| crystal | symmetry | method | result |
|---|---|---|---|
| CrRb2Br2Cl2 | Cmce | r²SCAN+U+rVV10 | avg. Bader vol. (Rb) 28.0 Å³; avg. Bader vol. (Cr) 11.6 Å³; avg. Bader vol. (Br) 43.0 Å³; avg. Bader vol. (Cl) 27.7 Å³ |
| LaAs3O9 | Cmcm | DFT (r2SCAN) | avg. Bader vol. (La) 19.0 Å³; avg. Bader vol. (As) 5.9 Å³; avg. Bader vol. (O) 11.9 Å³ |